Y2Rh4GaSi3 in P-4m2, Vac_Rh⁰ defect, Wyckoff site 2g, x = 0, y = 0.5, z = 0.64, rhodium-rich environment; r2SCAN meta-GGA; unrelaxed E_form: 2.30 eV; change in total magnetization: 0.0 Bohr magnetons
Ba2Cu2P2Te2O13 in C2/c, Vac_O⁰ defect, 8f (0.14, 0.19, 0.93), under oxygen-rich growth conditions; r2SCAN meta-GGA; unrelaxed E_form: 3.09 eV; change in total magnetization: 0.0 Bohr magnetons